Simulation summary

compound, space group, system, theory, "κL,c (300 K, BTE, HSE06) [W/(m K)]"
Zn2Mo3O8, P6_3mc, temperature: 300, HSE06 hybrid DFT, 6.84
potassium cuprate(III), Cmcm, temperature: 300, HSE06 hybrid DFT, 14.83